Simulation summary

Ce$_{2}$SeF$_{4}$ (10$\bar{1}$1) surface (R$\bar{3}$m, #166), 10.5 Å film by GGA-PBEsol -> highest spin moment of any atom 0.970 Bohr magnetons
NbO2 (P21/c) by r²SCAN -> electric field gradient V$_{zz}$ at Nb -6.69 ×10²¹ V/m², Nb quadrupolar asymmetry parameter η$_{Q}$ 0.28, abs(C$_{Q}$) for Nb 51.7 MHz, highest ν$_{NQR}$(Nb) 8.57 MHz
PdMgY$_{2}$O$_{6}$ (R$\bar{3}$, #148) by r²SCAN -> electric field gradient V$_{zz}$ at O 10.1 ×10²¹ V/m², O quadrupolar asymmetry parameter η$_{Q}$ 0.27, abs(C$_{Q}$) for O 6.27 MHz, highest ν$_{NQR}$(O) 1.86 MHz
AgY$_{2}$F$_{7}$ (R$\bar{3}$m, #166), hole transport by HSE06 with spin–orbit coupling (remark: The holes are so heavy that they may hop rather than move in bands, which the calculation assumes) -> thermoelectric power at 300 K and a carrier density of 1e+18 cm⁻³ 698 μV/K, thermoelectric power at 300 K and a carrier density of 1e+19 cm⁻³ 499 μV/K, thermoelectric power at 300 K and a carrier density of 1e+20 cm⁻³ 302 μV/K, thermoelectric power at 300 K and a carrier density of 1e+21 cm⁻³ 123 μV/K
Zr2TaAl (P4/mmm) by r²SCAN -> Zr 4d projected DOS at the Fermi level (states/eV per Zr atom) 0.85, Ta 5d projected DOS at the Fermi level (states/eV per Ta atom) 1.51, Al 3p projected DOS at the Fermi level (states/eV per Al atom) 0.55
Ba3Co2F12 (Pn-3m), element: F by an NMR calculation (GIPAW in r²SCAN-L, calibrated on measured shifts) -> ⟨δ(¹⁹F)⟩ -356 ppm
AgH$_{2}$F$_{3}$ (C2/c, #15) by r²SCAN -> hole mass 12° off the bc-plane normal 5.7 m0, effective hole mass parallel to b 5.8 m0
wurtzite boron phosphide, point defect Li$_\text{i}$, in the growth that favours it most by r²SCAN with HSE06 band edges -> formation energy with the Fermi level at midgap 2.25 eV
CoCaF$_{6}$ (P$\bar{1}$, #2) by r²SCAN+U (remark: the magnetic order is undecided) -> maximum local magnetic moment 0.90 Bohr magnetons, saturation magnetic polarisation J$_{s}$ 0.00 T, lowest energy among non-FM spin configurations, referenced to FM 0.0 meV per magnetic atom
Ba3SnP4 (Pnma) by r²SCAN+rVV10 -> pressure coefficient of the band gap dE_g/dP 16.5 meV/GPa, calculated band-gap deformation potential dE_g/d ln V -0.64 eV, calculated direct-gap volume deformation potential a$_{V}$ -0.81 eV, bulk modulus (K) 38.8 GPa
zirconium tungstate (Pmn2$_{1}$, #31) by r²SCAN -> second-order elastic constant C$_{44}$ 42.9 GPa, second-order elastic constant C$_{55}$ 12.8 GPa, second-order elastic constant C$_{66}$ 31.6 GPa
Fm-3m Co(100) on F-43m ZnSe(100) by r²SCAN+rVV10 -> minimum interfacial distance 2.35 Å, interfacial dipole -1.87 eV
AlGaSSe$_{2}$ (Cc, #9), -4.5% biaxial strain in the (001) plane, other dimensions held by PBE0-1/3 -> lowest optical phonon frequency at Γ (imaginary shown as negative) 66.06 cm^-1
GaSe2 (P1), O on Se's site, site 1a at 0.84 0.42 0.97 by r²SCAN+rVV10 with HSE06 band edges -> zero-phonon line energy E$_{ZPL}$ for capture of a hole by the defect with charge -1 1.23 eV, lattice relaxation energy for hole capture by the -1 charge state 0.38 eV, ⟨ħω⟩ (h⁺ capture, initial q = -1) 23 meV, Huang–Rhys factor S (lower bound, hole capture, q = -1) 16.7, classical hole capture barrier (q = -1) 0.47 eV, peak photon energy emitted if hole capture by the -1 charge state is radiative 0.85 eV
ilmenite-type lithium niobate (R$\bar{3}$, #148), point defect N$_\text{O}$ by r²SCAN with HSE06 band edges (remark: further charges may be stable) -> ZPL of the conduction-band-to-defect transition (initial charge state 0) 3.35 eV, structural relaxation energy after a defect of charge 0 captures an electron 1.30 eV, mean phonon energy ħω for electron capture at q = 0 67 meV, lower bound on the Huang–Rhys factor S for electron capture in charge state 0 19.3, E$_{em}$ (radiative e⁻ capture, initial charge 0) 2.06 eV
CrBeSm$_{3}$S$_{7}$ (P6$_{3}$, #173) by r²SCAN -> mean on-site interatomic force constant (IFC) for Sm 126 N/m, mean on-site interatomic force constant (IFC) for Be 124 N/m, mean on-site interatomic force constant (IFC) for Cr 180 N/m, mean on-site interatomic force constant (IFC) for S 123 N/m
Al$_{14}$Mg$_{3}$O$_{24}$ (Cm, #8), point defect Ni$_\text{Mg}$, site 2a at 0.17 0 0.42, in the growth that favours it most by r²SCAN with HSE06 band edges (remark: further charges may be stable) -> formation energy (charge +1, Fermi level at VBM) -1.33 eV, formation energy (charge -1, Fermi level at VBM) 5.56 eV, formation energy (charge -2, Fermi level at VBM) 12.22 eV
InScTe$_{3}$ (Cmc2$_{1}$, #36), point defect Mg$_\text{Sc}$ by r²SCAN+rVV10 with HSE06 band edges -> E(0/-1) - E$_{VBM}$ 0.03 eV, E$_{CBM}$ - E(0/-1) 1.13 eV
RuMg$_{2}$Er$_{2}$ (I4/mmm, #139) by r²SCAN -> intrinsic resistivity at 300 K 11.0 μΩ·cm
ordered W$_{0.5}$Mo$_{0.5}$S$_{2}$ (P$\bar{3}$m1, #164), point defect S$_\text{Mo}$ by r²SCAN+rVV10 with HSE06 band edges (remark: further charges may be stable) -> E(0/-1) - E$_{VBM}$ 0.70 eV, E$_{CBM}$ - E(0/-1) 0.65 eV, E(-1/-2) - E$_{VBM}$ 0.97 eV, E$_{CBM}$ - E(-1/-2) 0.38 eV
La$_{4}$PN$_{2}$Te$_{2}$ (C2/m, #12) by r²SCAN+rVV10 -> energy above the convex hull 111 meV atom⁻¹, cohesive energy of the solid 5.63 eV atom⁻¹, density 5.98 g/cm³, energy of formation including the spin-orbit interaction -1.735 eV atom⁻¹
CrLa$_{6}$Ge$_{2}$S$_{14}$ (P1, #1), at 600 K by r²SCAN -> phonon frequency below which 50% of the heat is carried 35 cm^-1, phonon frequency below which 90% of the heat is carried 69 cm^-1
In$_{6}$PtGe$_{2}$O$_{9}$ (Fm$\bar{3}$m, #225), point defect In$_\text{Pt}$, in the growth that favours it most by r²SCAN with HSE06 band edges -> formation energy (charge +3, Fermi level at VBM) -1.20 eV, formation energy (charge +2, Fermi level at VBM) 0.06 eV, formation energy (charge +1, Fermi level at VBM) 1.43 eV, formation energy (charge 0, Fermi level at VBM) 3.29 eV, formation energy (charge -1, Fermi level at VBM) 5.28 eV
AlCa$_{2}$LiO$_{4}$ (I$\bar{4}$2m, #121) by MACE-MPA-0 (machine-learned potential) (remark: doubtful: it relaxed to a cell whose proportions differ from the given one's by over 8%) -> average volume per atom 14.6 A^3/atom